Calculated properties

Compound  Space group  Functional  Result
monoclinic Sr8Cu8O17  C2/m, #12  hybrid DFT (HSE06)  size of the largest magnetic moment inside any copper atomic sphere 0.72 μB; size of the largest magnetic moment inside any oxygen atomic sphere 0.35 μB
Cs2MoBrCl6  P-1  hybrid DFT (HSE06)  size of the largest magnetic moment inside any molybdenum atomic sphere 1.29 μB; size of the largest magnetic moment inside any bromine atomic sphere 0.54 μB; size of the largest magnetic moment inside any chlorine atomic sphere 0.10 μB
MgFe4(PO4)4  P-1  hybrid DFT (HSE06)  size of the largest magnetic moment inside any iron atomic sphere 3.98 μB; size of the largest magnetic moment inside any oxygen atomic sphere 0.12 μB
monoclinic NiGa2CrO6  C2/c, #15  hybrid DFT (HSE06)  size of the largest magnetic moment inside any chromium atomic sphere 1.78 μB; size of the largest magnetic moment inside any nickel atomic sphere 1.69 μB